Computed values

When the (001) surface of AuBe in P213, No. 198 (11.6 Å thin film) is calculated with RPBE (remark: doubtful: it includes the strain energy of another functional's geometry), the specific surface energy is 1.13 J/m2.
When SrSO4 (celestite, Pnma) is measured, the density is 4 g/cm³ (specific gravity). When strontium sulfate in Cmcm, No. 63 is calculated with DFT (r2SCAN), the ρ_calc is 3.50 g/cm^3, the energy above the lowest-energy combination of other phases is 9 meV/atom and the atomisation energy per atom is 5.10 eV atom⁻¹.
When Heusler ZrNi2In is calculated with DFT (PBEsol), the average DOS within approximately ±0.2 eV of the Fermi level is 0.801 states/eV per atom, the average vF is 3.372 10⁵ m/s, the G_VRH is 60.52 GPa, the Young's modulus (Voigt–Reuss–Hill average) is 160.9 GPa, the c11 is 212.5 GPa and the c12 is 129.0 GPa.
We ran HSE06, on the structure from r²SCAN+rVV10 on KCuSe in P63/mmc, No. 194 and found that its ε∞ (HSE06) is 5.25.
We ran MACE-MPA-0 (machine-learned potential) on ordered SnS0.5Se0.5 in R-3m, No. 166 and found that its mean atomic volume is 26.4 Å³/atom.
When CaAlSiH in P3m1, No. 156 (biaxially strained by -3% in the (0001) plane, cell otherwise fixed) is calculated with PBEsol+D3, the strain energy is 21.48 meV/atom and the half-trace of the in-plane stress tensor (compression negative) is -7.255 GPa.
We ran DFT (r2SCAN) on a 2D form of ordered Sn0.25Ge0.75O (remark: doubtful) and found that its electron affinity χ is 2.89 eV.
We ran r²SCAN+rVV10 on Sr2Cu3O4Br2 in I4/mmm, No. 139 and found that its ρ_calc is 4.96 g/cm^3 and its atomisation energy per atom is 4.47 eV atom⁻¹.
When a 2D form of Sb2STe2 in R3m, No. 160 (2 monolayers) is calculated with DFT (LDA) (remark: doubtful: it includes the strain energy of another functional's geometry), the cleaving energy is 0.42 J/m2.
We ran r²SCAN+D4 on (NS2F2)(BF4) in Imm2, No. 44 and found that its ρ_calc is 1.89 g/cm^3.
Experimentally, W2B (tetragonal, I4/mcm) has a density of 17.09 g/cm³ (theoretical (X-ray) density). We ran DFT (r2SCAN) on ditungsten boride in I4/m, No. 87 and found that its ρ_calc is 17.08 g/cm^3, its atomisation energy per atom is 7.64 eV atom⁻¹ and its electronic DOS g(EF) is 0.52 per eV per atom.
We ran r²SCAN+rVV10 on KNi6N2 in Fd-3m and found that its net magnetization is 0.00 μB per atom.
We ran DFT (PBEsol) on Ti2InC MAX phase (pressure: 3 GPa) and found that its frequency of the lowest Γ-point optical mode (negative values denote imaginary frequencies) is 70.23 cm⁻¹.
When Ta3Mo in P4/mmm, No. 123 is calculated with CHGNet 0.3.0 (machine-learned potential), the mean atomic volume is 17.6 Å³/atom.
When ordered InP0.5Sb0.5 in R3m, No. 160 is calculated with PET-OMAD-S (machine-learned potential), the compression modulus is 50 GPa.
We ran hybrid DFT (HSE06) on Ba2Cu2Cd2S5 in C2/m and found that its net magnetization is 0.00 μB per atom.
When CsCdSb in Cmcm, No. 63 is calculated with HSEsol, the enthalpy of formation is -0.45 eV atom⁻¹.
When famatinite-type In0.25Ga0.75P is calculated with a fit to the RPA's screening (on r²SCAN's bands), the range-separation parameter μ is 1.23 Å⁻¹.
When RhAuZn2 in P4/mmm is calculated with DFT (r2SCAN), the ρ_calc is 12.49 g/cm^3, the energy above the lowest-energy combination of other phases is -21 meV/atom, the atomisation energy per atom is 3.36 eV atom⁻¹ and the electronic DOS g(EF) is 0.17 per eV per atom.
When a 2D form of ordered Hf0.5Zr0.5SSe in Cm, No. 8 (2 monolayers) is calculated with DFT (LDA) (remark: doubtful), the surface electron affinity χ is 5.51 eV.
When GaAl2N2As in I-4m2, No. 119 is calculated with DFT (PBEsol), the compression modulus is 133 GPa.
We ran r²SCAN with the coupling to phonons on Ti2TcIn in P4/mmm, No. 123 and found that its γ (r2SCAN) is 3.60 mJ/(mol K²).
We ran r²SCAN+U on Ba3Ni3ReO12 in Cm, No. 8 and found that its ρ_calc is 6.39 g/cm^3 and its energy above the lowest-energy combination of other phases is 129 meV/atom.
We ran rigid-ion Morse (force field) on Ba2SrTi3O9 in Pmm2, No. 25 (remark: doubtful) and found that its compression modulus is 164 GPa.